formula	space group	functional	result
Mn2Pt5Zn	Pbam	r2SCAN meta-GGA	unit cell volume (Z = 2) 235.7 Å³
Ni4Cu2Ag2InSn3	Imm2	r2SCAN meta-GGA	unit cell volume 416.0 Å³; number of formula units Z 2
Mg6SiSb2Te	Cmmm	GGA-PBE	unit cell volume 562.2 Å³; number of atoms in the cell 20; volume per atom 28.11 Å³
Co2NiSn2	R3m	GGA-PBEsol	unit cell volume (hexagonal axes, 15 atoms) 212.0 Å³; volume per atom 14.13 Å³